Q: What does r²SCAN+rVV10 give for BaLaCuSe3 (space group Pnma)?
A: The bulk modulus is 46 GPa.

Task: estimate the r²SCAN+rVV10 result for Ba2PaSe2S2 (space group No. 139).
Answer: splitting between the top valence band and the next same-spin band 2.47 eV

Q: What does r²SCAN+rVV10 give for Fm-3m CaS(100) on Fd-3m Si(100), fit 3?
A: The shortest nearest-neighbour distance across the interface is 2.33 angstrom and the interface dipole is -1.93 eV.

Q: What does DFT-r2SCAN give for CaMg3Ga2 (space group C2/m)?
A: The spectral extent of optical hyperbolicity is 0.00 eV and the absorptive part ε_2 of the interband dielectric function averaged from 800 to 2500 nm is 35.